First-principles data

Formula; Space group; Functional; Result
CoAg; Pm-3m; PBE; unit cell volume (Z = 1) 28.89 Å³
Mg2AuAgCd2; P-6m2; PBE; cell volume V (Z = 1) 120.5 Å³
PtNiAl3; P3m1; r²SCAN; "conventional cell volume 73.84 Å³; number of atoms in the cell 5; volume per atom 14.77 Å³"
LiZr2(PO4)3; R-3c; r²SCAN; unit cell volume (hexagonal axes, 108 atoms) 1486 Å³
Sc2ZrGaN; P4/mmm; r²SCAN; "unit-cell volume (Z = 1) 84.30 Å³; volume per atom 16.86 Å³"
Cu2CdSnSeS3; Cm; r²SCAN; unit cell volume (16 atoms) 351.4 Å³
FeHf4S8; F-43m; r2SCAN+rVV10; unit cell volume (52 atoms) 1094 Å³
BaNi2P4; I4/mmm; SOGGA; "volume of the conventional unit cell 237.3 Å³; number of formula units Z 2"